Calculated properties

Formula; Space group; Method; Total ms (with SOC) [μB per formula unit]
Ba6Si2Bi; Immm; r2SCAN; 0.77
orthorhombic La6Pt4Bi; Cmcm, No. 63; r2SCAN; 0.67
tetragonal La12InSn3; P4/mmm, No. 123; r2SCAN; 0.50
monoclinic KNp2S4; P2/m, No. 10; r2SCAN+rVV10; 6.74
tetragonal Ti2Mn2Ir2AlSi; P-4m2, No. 115; r2SCAN; 0.99
orthorhombic Ti2NbSn; Ama2, No. 40; r2SCAN; 1.62
tetragonal Sr2Rh4GeSb3; P-4m2, No. 115; r2SCAN; 0.33
SrBi3Ru4O14; C2; r2SCAN; 0.62
orthorhombic BaHf2F11; Ibam, No. 72; r2SCAN; 1.00
orthorhombic Ac3GaSi3; Imm2, No. 44; r2SCAN; 0.99
Pb3V4O3F19; Cc; r2SCAN+U; 1.00
trigonal TlMn3S6; P-3m1, No. 164; r2SCAN+rVV10; 9.57